DFT results

optB86b-vdW gives LaPd2P2 [I4/mmm] a net magnetic moment of 0.00 μB/formula unit.
DFT (r2SCAN) gives Mn4P2O9 [Pnma, No. 62] (remark: another spin order may be lower) a magnetic moment of 20.00 μB/formula unit.
r2SCAN-L predicts that copper metasilicate [Pmma, No. 51] (remark: not the ground state) has a total magnetic moment of 1.0 μB/formula unit.
DFT (r2SCAN) predicts that Eu3Pt2 [R-3, No. 148] has a magnetic moment of 21.31 μB/formula unit.
DFT (PBEsol) predicts that CsRbIrCl4Br2 [I-4m2, No. 119] (remark: another spin order may be lower) has a magnetic moment of 0.98 μB/formula unit.
DFT (r2SCAN) gives Co2Pt2Ni3 [I4/mmm, No. 139] (remark: another spin order may be lower) a net magnetic moment per formula unit of 6.56 μB.
r2SCAN+D3 predicts that Ni2TiSn [Fm-3m] has a net magnetic moment per formula unit of 0.00 μB.
r2SCAN+rVV10 predicts that Zn8Te7S [F-43m] has a net magnetic moment of 0.00 μB/formula unit.
r2SCAN+rVV10 predicts that C24H32CuN8O4S2 [P-1] has a magnetic moment of 1.00 μB/formula unit.
r2SCANh gives Ca32Ti7SnN32 [P1, No. 1] a net moment of 0.00 μB/formula unit.
DFT (r2SCAN) gives L21 Co2MnSi a magnetic moment per formula unit of 5.0 μB.
DFT (PBEsol) gives RuFeIr4 [Pmmm, No. 47] a magnetic moment per formula unit of 1.91 μB.
PBE0-1/3 gives Mg2NiO3 [Immm] a magnetic moment per formula unit of 0.00 μB.
SOGGA gives RuCoNi [C2/m, No. 12] (remark: another spin order may be lower) a total spin moment of 1.68 μB/formula unit.
DFT (PBEsol) gives Mn3CuZn4 [Im-3m] a total spin moment of 0.00 μB per formula unit.
DFT (r2SCAN) gives Cu12GaSi3 [P4/mmm] a total spin moment of 0.00 μB/formula unit.